DFT results

When FrK2As in Fm-3m is calculated with PBEsol, the volume is 35.7 Å³ per atom. We ran PBEsol on monoclinic InAlSe₂ in C2/c and found that its volume is 24.9 Å³ per atom.